fcc Al (100) on top of rhombohedral RbTbSe2 (10-14), lattice match 2 | r2SCAN+rVV10 (remark: this method failed a lab check: work of separation) | work of separation: 0.481 J/m²
Fe5O8 [No. 12], (111) surface plane, O termination above Fe2O2, O and Fe | r²SCAN | tensile surface stress averaged over directions: -0.2 N/m
AgZn3InS5 [No. 1], (021) surface plane, AgZn3InS5 termination above S, from the bulk band edges | r²SCAN | surface ionization energy: 6.14 eV
BaGdAgSeS2 [No. 63] | r2SCAN+rVV10 | field gradient Vzz (S): 5.27 ×10²¹ V/m² | field gradient's asymmetry (S): 0.22 | quadrupole coupling size (S): 8.85 MHz | highest NQR line (S): 4.46 MHz
BaZn2Ti2O7 [No. 44] | r²SCAN | largest Pockels coefficient: 13.1 pm/V | largest n3r: 129 pm/V | largest n3r over the permittivity along the field: 5.10 pm/V
NiRhIr6 [No. 123] | r²SCAN | formation energy: 0.03 eV per atom
Cs3CaSn2Br9 [P-3m1] | HSE | theoretical band gap: 2.63 eV
B1 magnesium monosulfide | r2SCAN+rVV10 | formation energy: -1.71 eV per atom [experiment: formation enthalpy -346 kJ/mol, or -1.793 eV/atom (298.15 K)]
SmPdSb [No. 194] | r²SCAN | wavelength (dip in reflectance): 430 nm | reflectance (dip in reflectance): 37 %
NaNd2OsO6 [No. 14] | r²SCAN | shear modulus: 59.8 GPa | Young's modulus: 155 GPa | Poisson ratio: 0.29 | density: 7.62 g/cm³ | hydrostatic bulk modulus: 125 GPa | universal anisotropy index: 0.20
Zr5TaRu4 [No. 123] | r²SCAN (remark: metallic, and in good metals electrons carry most of the heat) | bulk over shear modulus: 2.16 | longitudinal sound speed: 5.46 km/s | transverse sound speed: 2.92 km/s | mean sound speed: 3.26 km/s | Debye temperature: 371 K | minimum lattice thermal conductivity: 0.92 W/(m K)
Ti2MoGe6 [C222], on the lattice of V2MoGe6 | GGA-PBEsol | theoretical band gap: 0.00 eV
Fe2Ni [No. 12] | r²SCAN | mean Bader charge (Fe): 0.17 e | mean Bader charge (Ni): -0.35 e
BaHo2CuO5 [No. 62] | r²SCAN | rms displacement along one axis at 0 K (Ba): 0.037 Å | rms displacement along one axis at 0 K (Ho): 0.029 Å | rms displacement along one axis at 0 K (Cu): 0.038 Å | rms displacement along one axis at 0 K (O): 0.057 Å
MgBi2S6 [No. 12] | r²SCAN (remark: without LO-TO splitting) | highest zone-center phonon frequency: 527 cm⁻¹
TiWN2 [Imm2] | r²SCAN | density: 10.98 g/cm³ | cohesive energy: 6.71 eV/atom
MoF3 (molybdenum(III) fluoride) [No. 167] | r2SCAN+U+rVV10 | formation energy: -2.79 eV per atom
ZrCoIrAl [F-43m] | r²SCAN | shear modulus: 85.9 GPa | Young's modulus: 224 GPa | Poisson ratio: 0.30 | density: 10.1 g/cm³ | hydrostatic bulk modulus: 188 GPa | universal anisotropy index: 0.24
fcc Al (110) contact to cubic TlBr (110) | r2SCAN+rVV10 with HSE06 band edges (remark: this method failed a lab check: a barrier's change between two metals on one substrate) | electron barrier: -0.210 eV | hole barrier: 2.06 eV
La4Zn2N [No. 227] | r²SCAN (remark: the magnetic order is undecided) | largest atomic moment: 0.08 μB | magnetisation: 0.05 T | size of the spin polarisation at Fermi level: 19 %
U4Te3O4 [I4/mmm] | optPBE-vdW (remark: doubtful) | density of states within about 0.4 eV of the Fermi level: 1.695 states/eV per atom | spin polarisation near the Fermi level: 95.38 %
orthorhombic RbO (001) on top of cubic GeTe (110) | r2SCAN+rVV10 | work of separation: 0.436 J/m² | shortest distance across: 3.79 Å | interface dipole: -2.85 eV
As (0001)–ML WS2 interface | r2SCAN+rVV10 with HSE06 band edges (remark: this method failed a lab check: a barrier's change between two contacts, against spectra) | electron barrier: 0.614 eV | hole barrier: 1.452 eV
HfRuPdGa [No. 119], 99Ru Mössbauer parameters | r²SCAN | isomer shift against Ru metal (Ru): -0.38 mm/s | quadrupole coupling (Ru): 0.20 mm/s | field gradient Vzz (Ru): 2.53 ×10²¹ V/m² | field gradient's asymmetry (Ru): 0.00
ScNi5Zn7 [No. 44] | r²SCAN | permittivity at 633 nm (ε1): -6.8 | permittivity at 633 nm (ε2): 19
PtAu2Bi4 [Cmmm] | r2SCAN+rVV10 | colour CIELAB (L*): 80 | colour CIELAB (a*): 0.00 | colour CIELAB (b*): 1 | colour CIELAB (C*): 1
L10 NiPt [P4/mmm], (101) surface, ending in NiPt over NiPt | r²SCAN | work function: 4.99 eV
NaIn5S8 [No. 166] | r2SCAN+rVV10 | bulk modulus: 72 GPa
OsW2Te4 [No. 2], temperature: 600, bands: hse06, carriers: holes, doping: 19 | strained cells' stresses (r2SCAN) | longitudinal modulus, as AMSET was given it: 83 GPa
PS2 [No. 5] | r2SCAN+rVV10 shifted to the HSE06 gap | onset of direct absorption at 1 per μm: 3.11 eV | theoretical onset above band gap: 0.36 eV | onset of direct absorption at 10 per μm: 3.41 eV | direct absorption at 589 nm: 0.00 per μm | efficiency of an ideal solar cell 0.5 μm thick by direct absorption: 3.1 %
Zn2GeSe4 [I-4] | r²SCAN | energy above hull: 16 meV/atom | cohesive energy: 3.03 eV/atom | density: 5.15 g/cm³
Cs2CdCl2F2 [I4/mmm] | HSE | theoretical least direct gap: 5.53 eV | theoretical band gap with spin-orbit coupling: 5.32 eV